Simulation summary

With r²SCAN, we obtain for Ba3GeO5 in I4/mcm an elastic stiffness constant C11 of 115 GPa, an elastic stiffness constant C12 of 45.2 GPa, an elastic stiffness constant C13 of 64.8 GPa, an elastic stiffness constant C33 of 130 GPa, an elastic stiffness constant C44 of 53.0 GPa and an elastic stiffness constant C66 of 36.2 GPa.
With r2SCAN with HSE06 band edges, we obtain for O_{F} in SrTaF7 in No. 11 (Wyckoff position 4f (0.19, 0.08, 0.64), growth conditions most favorable for the defect) a formation energy ΔEf with the Fermi level at the center of the bandgap of 1.75 eV.
Calculations on Ag_{Ir} in Ti4MnIr in No. 123 (1-in-4 replacement) with r2SCAN+rVV10 yield a near-Fermi-level density of states (DOS, window half-width ≈ 0.4 eV) of 1.019 states/eV per atom, a spin polarisation in the vicinity of the Fermi level of -25.28 % and a highest spin magnetic moment among all atomic sites of 1.586 Bohr magnetons.
With r²SCAN, we obtain for Zn3B7O13Cl in R3c a Pugh's ductility index (B/G) of 1.57, a longitudinal sound velocity of 8.49 km s⁻¹, a vt of 4.98 km s⁻¹, a Debye sound velocity vD of 5.52 km s⁻¹, a Debye temp. of 784 K and a lower limit of lattice thermal conductivity of 2.3 W/(m·K).